First-principles data

Within r2SCAN+rVV10, rhombohedral germanium monotelluride (R$\bar{3}$m) is found to have an imaginary part of the dielectric constant due to interband transitions at 0.5 eV of 0.45, an imaginary part of the dielectric constant due to interband transitions at 0.75 eV of 5.4, an imaginary part of the dielectric constant due to interband transitions at 1 eV of 10, an imaginary part of the dielectric constant due to interband transitions at 1.25 eV of 12, an imaginary part of the dielectric constant due to interband transitions at 1.5 eV of 13 and an imaginary part of the dielectric constant due to interband transitions at 2 eV of 16.
CsMnSe2 (Immm) was studied in r2SCAN+rVV10 shifted to the HSE06 gap, where its refractive index extrapolated to infinite wavelength equals 3.07, its ion-clamped dielectric constant equals 9.45, its index of refraction at 589 nm equals 1.92, its long-wavelength refractive-index anisotropy equals 1.229, its birefringence at 589 nm equals 0.718 and its threshold energy for direct absorption of 1 per micrometer equals 0.59 eV.
Within Boltzmann equation in r2SCAN, with Mg's mass set to 127.6, MgMnTe2 (P-4m2) (temperature: 300, mass of: Mg, mass: 127.6) (remark: without scattering by spins) is found to have an average lattice thermal conductivity at 300 K (BTE, r2SCAN) with the atomic mass of one element changed of 7.11 W/(m K), a largest principal value of the r2SCAN BTE lattice thermal conductivity tensor at 300 K with the mass of one element artificially altered of 7.20 W/(m K), a smallest principal component of the lattice thermal conductivity tensor at 300 K from the Boltzmann transport equation with r²SCAN and a modified mass for one element of 7.06 W/(m K), a ratio of maximum to minimum directional lattice thermal conductivity at 300 K from the Boltzmann transport equation with r2SCAN and an altered atomic mass for one element of 1.02, an isotopically pure average lattice thermal conductivity at 300 K (r2SCAN, BTE, one element's mass changed) of 7.33 W/(m K) and a r2SCAN phonon thermal conductivity in the a direction at 300 K from Boltzmann transport theory with one element's mass artificially altered of 7.06 W/(m K).
trigonal PoSe$_2$ (P$\bar{3}$m1) (temperature: 300, bands: hse06, carriers: electrons, doping: 19) was studied in AMSET without the carriers' screening of phonons (r2SCAN's bands fitted to HSE06's, with spin-orbit coupling), where its n-type Seebeck coefficient S (10¹⁹ cm⁻³, 300 K, AMSET) equals -133 μV/K, its maximum n-type power factor at 300 K (AMSET) equals 4.7 μW/(cm K²), its (S²σ)_max along the best-performing axis (n-type, T = 300 K, AMSET) equals 6.4 μW/(cm K²), its AMSET n-type PF_best/PF_worst at 300 K and the optimal doping for the best axis equals 4.6 and its peak dimensionless figure of merit for electron carriers at 300 K with an assumed phonon thermal conductivity κ$_{ph}$ equals 0.12.
Within r2SCAN+rVV10, amorphous Ti51Te49 oxide (remark: a learned potential made the glass) is found to have a harmonic specific heat at 500 K of 0.560 J/(g K) and a harmonic specific heat at 600 K of 0.579 J/(g K).
Within r2SCAN meta-GGA, cubic Nb$_3$Ni$_3$C (Fd$\bar{3}$m) is found to have a calculated density of 8.56 g/cm^3, a formation energy with respect to competing phases of 87 meV atom⁻¹, an E$_{coh}$ of 6.17 eV atom⁻¹ and a density of states at the Fermi level of 0.90 per eV per atom.
Within r2SCAN meta-GGA, tetragonal FePd$_6$Bi (P4/mmm) is found to have a Fe 3d partial density of states at the Fermi level per eV per Fe atom of 0.46, a Pd 4d partial density of states at the Fermi level per eV per Pd atom of 0.31, a Bi 6s partial density of states at the Fermi level per eV per Bi atom of 0.026 and a Bi 6p partial density of states at the Fermi level per eV per Bi atom of 0.34.
tetragonal NbV$_2$Ga$_4$ (I4/mmm) was studied in r2SCAN meta-GGA, where its maximum spin moment within an atomic sphere equals 1.51 Bohr magnetons.
The 193Ir Mössbauer parameters of orthorhombic YIrB$_4$ (Pbam) was studied in r2SCAN meta-GGA, where its Ir isomer shift δ (vs. Ir metal) equals -0.09 mm/s.
Ru3CuGa4 (Pmmm) was studied in r2SCAN meta-GGA, where its absorption cross section per unit volume of a small sphere in water from 400 to 700 nm equals 15 μm²/μm³ and its absorption cross section per unit volume of a small sphere in water from 700 to 1350 nm equals 5.7 μm²/μm³.
Within r2SCAN+rVV10, rhombohedral LaRh$_4$Sn$_3$Sb$_9$ (R3) is found to have a formation energy from the elements of -0.57 eV atom⁻¹.
The point defect $\mathrm{Au_{Y}}$ in cubic Y$_3$Au$_3$Bi$_4$ (I$\bar{4}$3d) was studied in DD-RSH-CAM (remark: further charges may be stable), where its acceptor ionization energy (0/−) equals 0.00 eV, its (0/−) CTL below the CBM equals 0.60 eV, its (−/2−) CTL above the VBM equals 0.03 eV and its (−/2−) CTL below the CBM equals 0.57 eV.
Within r2SCAN+rVV10, cubic Hg$_2$TeI$_2$ (P2$_1$3) is found to have a formation energy from the elements of -0.25 eV atom⁻¹.
Within r2SCAN+U, NpPuO5 (C2/c) is found to have a total magnetic moment per atom of 0.71 μB/atom.
orthorhombic SrNb$_8$O$_{14}$ (Pbam) (evaluated at temperature T = 300 K) was studied in r2SCAN meta-GGA, where its median heat-carrier MFP equals 23 nm, its median v$_g$ (heat carriers) equals 3.3 km/s and its median lifetime of the phonons responsible for heat conduction equals 7.1 ps.
Within r2SCAN meta-GGA, SrYSi4N7 (P63mc) is found to have a linear pressure coefficient of E$_g$ of 37.4 meV/GPa, a theoretical volume deformation potential of the band gap a$_V$ of -6.90 eV, a theoretical direct-gap volume deformation potential a$_V$ of -6.67 eV and a bulk modulus of 185 GPa.
LaCrO4(OH) (P21/c) (at 300 K) was studied in r2SCAN meta-GGA, where its median heat-carrier MFP equals 10 nm, its median v$_g$ (heat carriers) equals 2.5 km/s and its median lifetime of the phonons responsible for heat conduction equals 3.4 ps.
Within r2SCAN+U, triclinic Ca$_4$NiHf$_3$O$_{12}$ (P$\bar{1}$) is found to have a total magnetic moment per atom of 0.00 μB/atom.
Within r2SCAN+rVV10, rhombohedral ZnPt$_3$O$_8$ (R$\bar{3}$m) is found to have a mean phonon frequency ⟨ω⟩ for Zn atoms of 166 cm⁻¹, a mean phonon frequency ⟨ω⟩ for Pt atoms of 196 cm⁻¹ and a mean phonon frequency ⟨ω⟩ for O atoms of 484 cm⁻¹.
hexagonal ZrMn$_2$ (P6$_3$/mmc) was studied in r2SCAN meta-GGA, where its atomic volume equals 16.6 Å3/atom.
A (11-20) film of CTa2 (about 8 Å thick) was studied in DFT (PBEsol), where its length of lattice vector a equals 4.924 Å, its unit cell dimension b equals 5.365 Å, its mean nearest-neighbor separation equals 2.119 Å and its distance between the outermost atomic planes equals 6.081 Å.
Within r2SCAN meta-GGA, Y4Pd12In (Im-3m) is found to have an imaginary part of the dielectric constant due to interband transitions at 0.5 eV of 22, an imaginary part of the dielectric constant due to interband transitions at 0.75 eV of 31, an imaginary part of the dielectric constant due to interband transitions at 1 eV of 44, an imaginary part of the dielectric constant due to interband transitions at 1.25 eV of 33, an imaginary part of the dielectric constant due to interband transitions at 1.5 eV of 24 and an imaginary part of the dielectric constant due to interband transitions at 2 eV of 27.
Ga3GeCN3 (Pm) was studied in BEEF-vdW, where its atomic volume equals 12.0 Å3/atom.
LaCoSi3 (I4mm) was studied in r2SCAN meta-GGA, where its wavelength of the dip in R(λ) equals 390 nm and its dip reflectance equals 47 %.